First-principles data

Calculations on pyrochlore Ta2Hg2O7 with r2SCAN meta-GGA yield a rate of change of the band gap with pressure of 20.7 meV/GPa, a calculated derivative of the band gap with respect to ln V of -3.67 eV, a calculated volume deformation potential of the minimum direct band gap of -5.24 eV and a hydrostatic bulk modulus of 177 GPa.
With r2SCAN meta-GGA, we obtain for SrSc3(BO3)4 in R32 a N_4d(E_F) of Sr in states/(eV·Sr atom) of 0.045, a N_3d(E_F) of Sc in states/(eV·Sc atom) of 0.064, a N_2p(E_F) of B in states/(eV·B atom) of 0.009 and a N_2p(E_F) of O in states/(eV·O atom) of 0.52.